When NiAs-type BaO (space group P63/mmc) (uniaxial strain ε = +2.4% along [1-100]) is calculated with HSE06, the lowest zone-center optical phonon frequency (negative if imaginary) is 75.71 cm^-1.
We ran rigid-ion Morse (force field) on cassiterite (SnO2) (biaxial ε∥ = +0.75%, (100) plane) and found that its lowest zone-center optical phonon frequency (negative if imaginary) is 171.1 cm^-1.
When orthorhombic Cd1 Hg1 Se5 Zn3 (space group Imm2) is calculated with PET-OMAD-S (machine-learned potential), the lowest zone-center optical phonon frequency (negative if imaginary) is 26.29 cm^-1, the average lattice thermal conductivity at 300 K is 2.201 W/m-K and the direction-averaged lattice contribution to the thermal conductivity at 300 K with every element isotopically pure is 2.233 W/m-K.
When tetragonal Co1 Fe2 Ni2 Pt1 (space group P4mm) (biaxial ε∥ = -1.6%, (110) plane) is calculated with PET-OMat-S (machine-learned potential), the lowest zone-center optical phonon frequency (negative if imaginary) is 76.36 cm^-1.
We ran r²SCAN on monoclinic Hg1 Na2 S3 Si1 Te1 (space group Cm) and found that its lowest zone-center optical phonon frequency (negative if imaginary) is 34.62 cm^-1.
When cubic F3 Rb1 Ta1 (space group Pm-3m) (biaxial ε∥ = -2.25%, (001) plane) is calculated with PET-OMAD-S (machine-learned potential), the lowest zone-center optical phonon frequency (negative if imaginary) is 86.47 cm^-1.
When tetragonal Pd1 Sb3 Sr1 (space group I4mm) is calculated with PET-OMat-S (machine-learned potential), the lowest zone-center optical phonon frequency (negative if imaginary) is 42.01 cm^-1.
When orthorhombic Fe2 O5 Sr3 (space group Immm) (pressure: 2 GPa) is calculated with SevenNet-l3i5 (machine-learned potential), the lowest zone-center optical phonon frequency (negative if imaginary) is 65.46 cm^-1.